Computed values

In the lab, Cu2GeSe3 (Imm2) shows a hole mass of 0.4 m_e. HSE06 + spin-orbit coupling gives monoclinic Cu2GeSe3 (No. 9) a maximum hole effective mass over all directions of 1.5 m_0, an effective hole mass for density of states calculations of 0.59 m_0 and a N_v at 300 K of 1.1e+19 per cm³.